formula & functional & remark & result \\
\hline
In0.0625Al0.9375P/GaAs0.375P0.625 on GaP(001) & HSE06 + spin-orbit coupling & - & CBO (second layer relative to the first layer) 0.555 eV; VBO (first layer relative to the second layer) -0.815 eV; calculated bandgap of the first layer 2.150 eV; calculated bandgap of the second layer 1.890 eV \\
AlAs₀.₁₈₇₅Sb₀.₈₁₂₅/In₀.₉₃₇₅Ga₀.₀₆₂₅As heterojunction, pseudomorphic on InAs(001) & HSE06 + spin-orbit coupling & - & CBO (second layer relative to the first layer) -1.296 eV; VBO (first layer relative to the second layer) 0.100 eV; calculated bandgap of the first layer 1.472 eV; calculated bandgap of the second layer 0.277 eV \\
Zn₀.₅₆₂₅Cd₀.₄₃₇₅Se/Zn₀.₁₈₇₅Mg₀.₈₁₂₅Se heterojunction, pseudomorphic on InP(001) & HSE06 + spin-orbit coupling & - & CBO (second layer relative to the first layer) 0.738 eV; VBO (first layer relative to the second layer) 0.706 eV; calculated bandgap of the first layer 1.78 eV; calculated bandgap of the second layer 3.22 eV \\
InAs₀.₈₇₅P₀.₁₂₅/InAs₀.₂₅P₀.₇₅ heterojunction, pseudomorphic on InAs₀.₂₅P₀.₇₅(001) & HSE06 + spin-orbit coupling & - & CBO (second layer relative to the first layer) 0.293 eV; VBO (first layer relative to the second layer) 0.349 eV; calculated bandgap of the first layer 0.439 eV; calculated bandgap of the second layer 1.08 eV \\
Al0.5Ga0.5As/Al0.5625Ga0.4375As0.625P0.375 on GaAs(110) & HSE06 + spin-orbit coupling & - & CBO (second layer relative to the first layer) -0.134 eV; VBO (first layer relative to the second layer) 0.163 eV; calculated bandgap of the first layer 1.943 eV; calculated bandgap of the second layer 1.971 eV \\
GaP/Al₀.₂₅Ga₀.₇₅P heterojunction, pseudomorphic on GaP(001) & HSE06 + spin-orbit coupling & - & CBO (second layer relative to the first layer) -0.139 eV; VBO (first layer relative to the second layer) 0.147 eV; calculated bandgap of the first layer 2.22 eV; calculated bandgap of the second layer 2.23 eV \\
BiInO₃/KTaO₃ heterojunction, pseudomorphic on LaScO₃(001) & a dielectric-dependent hybrid + spin-orbit coupling & this method failed a lab check: barrier for electrons & CBO (second layer relative to the first layer) -0.484 eV \\
In₀.₁₂₅Al₀.₁₈₇₅Ga₀.₆₈₇₅P/GaP heterojunction, pseudomorphic on GaP(001) & HSE06 + spin-orbit coupling & - & CBO (second layer relative to the first layer) 0.156 eV; VBO (first layer relative to the second layer) -0.039 eV; calculated bandgap of the first layer 2.102 eV; calculated bandgap of the second layer 2.218 eV \\